First-principles data

## Cr2CN in Ama2
DFT-PBEsol results
energy of formation: -0.43 eV per atom

## Ba2CrNpO6 in Fm-3m
r²SCAN+U results
energy of formation: -3.16 eV per atom

## MnPdAu in Cm
DFT-r2SCAN results
energy of formation: -0.39 eV per atom

## CdSnS2 in P4/mmm
MS-PBEl results
energy of formation: -0.35 eV per atom

## AuInSn in P4/nmm
AM05 results
energy of formation: -0.12 eV per atom

## ScZrV2Sb2 in I4mm
DFT-r2SCAN results
energy of formation: -0.59 eV per atom

## Cs2CaTe2 in Ibam
optB88-vdW results
energy of formation: -1.38 eV per atom

## Cu10Mn2S7 in Cc
DFT-r2SCAN results
energy of formation: -0.39 eV per atom

## Cd5Zn22O27 in Imm2
PBE0 results
energy of formation: -1.43 eV per atom

## Rb2In2As3 in C2/m
r²SCAN+rVV10 results
energy of formation: -0.49 eV per atom

## MnTcO4F in C2/m
r²SCAN+U results
energy of formation: -1.96 eV per atom

## BaAc2H8 in Immm
DFT-r2SCAN results
energy of formation: -0.67 eV per atom

## Cd5ZnSe4Te2 in Cm
rev-vdW-DF2 results
energy of formation: -0.51 eV per atom

## MnFe3As8 in P2/m
DFT-r2SCAN results
energy of formation: -0.17 eV per atom

## Zr6VBi2 in P-62m
DFT-r2SCAN results
energy of formation: -0.29 eV per atom

## Cs2W3O9(TeO3) in P6_3
BEEF-vdW results
energy of formation: -2.05 eV per atom

## Li2BaSnTe4 in I-42m
DFT-HSE06 results
energy of formation: -1.05 eV per atom

## Sr2Ca3As4 in P2_1/c
r²SCAN+rVV10 results
energy of formation: -1.38 eV per atom

## Y3ScC2Te2 in P3m1
DFT-PBEsol results
energy of formation: -0.92 eV per atom

## LiTiIrAl in F-43m
DFT-r2SCAN results
energy of formation: -0.79 eV per atom

## K3La2PmTe6 in C2/m
r²SCAN+rVV10 results
energy of formation: -1.72 eV per atom

## MnFe2Pb3 in Cmmm
DFT-r2SCAN results
energy of formation: 0.23 eV per atom

## CaAu2Zn3 in C2/m
DFT-r2SCAN results
energy of formation: -0.42 eV per atom

## Fe3SnGe2 in P6/mmm
DFT-r2SCAN results
energy of formation: 0.04 eV per atom